crystal	space group	method	remark	result
LaTiNi2Ge2	P-3m1	SevenNet-l3i5 (machine-learned potential)	-	volume of the conventional unit cell (6 atoms) 104.5 Å³; volume per atom 17.41 Å³
FeTlBr<sub>4</sub>	Pnna, no. 52	SevenNet-0 (machine-learned potential)	not the ground state	volume of the conventional unit cell (24 atoms) 901.6 Å³
ZrCo<sub>2</sub>Si<sub>2</sub>	I4/mmm, no. 139	PBE	-	volume of the conventional unit cell (Z = 2) 135.4 Å³
CaSr<sub>3</sub>Te<sub>4</sub>	Cmmm, no. 65	PBEsol	-	volume of the conventional unit cell 558.6 Å³; number of formula units Z 2; volume per atom 34.92 Å³
GdF<sub>3</sub> (gadolinium fluoride)	P6<sub>3</sub>/mmc, no. 194	r2SCAN	-	volume of the conventional unit cell (Z = 2) 96.80 Å³
Y<sub>2</sub>CaO<sub>4</sub>	Fd-3m, no. 227	r2SCAN	-	volume of the conventional unit cell (Z = 8) 884.9 Å³
Au<sub>2</sub>RbPS<sub>4</sub>	I222, no. 23	r2SCAN+rVV10	-	volume of the conventional unit cell 402.2 Å³; number of atoms in the cell 16
SrCaIr4Ge4	Cmmm	LDA	-	volume of the conventional unit cell 353.9 Å³; number of formula units Z 2
Pt<sub>6</sub>FeMn	P4/mmm, no. 123	PBE	-	volume of the conventional unit cell 120.3 Å³; number of atoms in the cell 8
SnAuPr	P6<sub>3</sub>mc, no. 186	optPBE-vdW	-	volume of the conventional unit cell 155.6 Å³; number of atoms in the cell 6; volume per atom 25.93 Å³
Mn<sub>6</sub>Co<sub>5</sub>LiSi<sub>12</sub>N<sub>24</sub>	P1, no. 1	r2SCAN	-	volume of the conventional unit cell 497.8 Å³; number of formula units Z 1; volume per atom 10.37 Å³
Ag<sub>2</sub>Te<sub>2</sub>S	C2/m, no. 12	r2SCAN+rVV10	-	volume of the conventional unit cell (20 atoms) 535.0 Å³
pyrite-type platinum diphosphide	Pa-3, no. 205	PET-OMat-S (machine-learned potential)	-	volume of the conventional unit cell (Z = 4) 189.8 Å³; volume per atom 15.81 Å³
Al<sub>4</sub>Zn<sub>5</sub>MgN<sub>8</sub>	C2, no. 5	r2SCAN	-	volume of the conventional unit cell (36 atoms) 453.2 Å³
Sn<sub>2</sub>CoGd	Cmcm, no. 63	r2SCAN	-	volume of the conventional unit cell 336.6 Å³; number of atoms in the cell 16
Zn<sub>6</sub>GeO<sub>8</sub>	Fm-3m, no. 225	MACE-MPA-0 (machine-learned potential)	-	volume of the conventional unit cell (60 atoms) 645.3 Å³; volume per atom 10.76 Å³
UO<sub>2</sub>Cl<sub>2</sub> (uranyl chloride)	R-3, no. 148	r2SCAN+U	-	volume of the conventional unit cell (hexagonal axes, 45 atoms) 1229 Å³; volume per atom 27.32 Å³
CoSbS (cobalt antimony sulfide)	P2<sub>1</sub>3, no. 198	r2SCAN	-	volume of the conventional unit cell 198.4 Å³; number of atoms in the cell 12
Rh<sub>3</sub>HfTi<sub>2</sub>	P4/mmm, no. 123	HSE06	-	volume of the conventional unit cell 92.73 Å³; number of formula units Z 1; volume per atom 15.45 Å³
La2WN4	Fddd	PBEsol	-	volume of the conventional unit cell 930.2 Å³; number of formula units Z 8
Pd<sub>2</sub>Pt	I4/mmm, no. 139	PBE	-	volume of the conventional unit cell 92.29 Å³; number of atoms in the cell 6
SnHfPb<sub>2</sub>O<sub>6</sub>	R3m, no. 160	PBEsol	-	volume of the conventional unit cell (hexagonal axes) 417.0 Å³; number of atoms in the cell 30; volume per atom 13.90 Å³
Pd<sub>5</sub>YK<sub>2</sub>As<sub>2</sub>	I4/mmm, no. 139	r2SCAN	-	volume of the conventional unit cell 426.4 Å³; number of formula units Z 2
Mn<sub>7</sub>O<sub>12</sub>P	I4<sub>1</sub>/acd, no. 142	r2SCAN+U	-	volume of the conventional unit cell 1715 Å³; number of formula units Z 8; volume per atom 10.72 Å³
Mg4PdAg2	R-3m	PET-OMat-S (machine-learned potential)	-	volume of the conventional unit cell (hexagonal axes) 412.1 Å³; number of atoms in the cell 21
MnCl<sub>3</sub> (manganese(III) chloride)	P3<sub>2</sub>12, no. 153	rVV10	not the ground state	volume of the conventional unit cell (Z = 6) 555.7 Å³
CuSrGeSi<sub>2</sub>	I4mm, no. 107	r2SCAN	-	volume of the conventional unit cell 186.5 Å³; number of formula units Z 2; volume per atom 18.65 Å³
InAgK<sub>2</sub>Cl<sub>6</sub>	Fm-3m, no. 225	PBE	-	volume of the conventional unit cell (40 atoms) 1156 Å³
Nb<sub>3</sub>ZrSi<sub>2</sub>Sn<sub>2</sub>	P-6m2, no. 187	PBEsol	-	volume of the conventional unit cell (Z = 2) 309.3 Å³; volume per atom 19.33 Å³
Ge<sub>3</sub>C	R3m, no. 160	r2SCAN	-	volume of the conventional unit cell (hexagonal axes, 12 atoms) 208.0 Å³
Ru<sub>2</sub>YBP	Cmcm, no. 63	PBEsol	-	volume of the conventional unit cell 293.8 Å³; number of formula units Z 4
FeCaSrH<sub>6</sub>	F-43m, no. 216	HSE06	-	volume of the conventional unit cell (36 atoms) 373.4 Å³; volume per atom 10.37 Å³